DFT results

Sr2Ca2Co3FeO12 in Pm by r2SCAN+U -> μ_Fe 3.42 Bohr magnetons
Ba2CoSbO6 in I4/mmm by r2SCAN+U shifted to the HSE06 gap -> direct-transition absorption onset at α = 1 × 10⁴ cm⁻¹ 2.93 eV, calculated excess of the optical onset over the energy gap 0.15 eV, direct-transition absorption onset at α = 10 × 10⁴ cm⁻¹ 3.18 eV, direct optical absorption coefficient α at λ = 589 nm 0.00 per μm, maximum theoretical PV efficiency for a 0.5-micrometer-thick absorber (direct absorption only) 5.2 %
RuMnLi₃O₆ in C2 by r2SCAN+U -> 300 K effective density of valence-band states NV 2.1e+20 per cm³, spacing between the uppermost valence band and the next one of like spin 0.11 eV, separation of the valence-band edges of the two spin channels 0.73 eV
amorphous Si55K30P15 oxide by r2SCAN+rVV10 (remark: a learned potential made the glass; this method failed its lab check; its conductivities tend to be low) -> Allen–Feldman thermal conductivity κAF at 300 K 0.581 W/(m·K), thermal diffusivity coefficient at 300 K 0.339 mm²/s
CaSbCl6 in C2/m by r2SCAN+rVV10 -> valence band DOS mass 12 m0, 300 K effective density of valence-band states NV 1e+21 per cm³, spacing between the uppermost valence band and the next one of like spin 1.28 eV
non-crystalline cobalt-hafnium (82 at.% Co and 18 at.% Hf) by r2SCAN meta-GGA (remark: a learned potential made the glass; some cells are partly ordered; this method failed its lab check) -> vibrational thermal conductivity κ_vib (300 K) 0.64 W/(m·K)
β-NaFeO2-type SnMgN₂, Sb-on-Sn substitution by HSE06 hybrid DFT -> (0/+) charge transition level above the VBM 2.24 eV, (0/+) charge transition level below the CBM 0.03 eV
YMg2Au8 in C2/m by r2SCAN meta-GGA -> elastic stiffness constant C11 158 GPa, elastic stiffness constant C12 96.7 GPa, elastic stiffness constant C13 88.1 GPa, elastic stiffness constant C22 139 GPa, elastic stiffness constant C23 101 GPa, elastic stiffness constant C33 155 GPa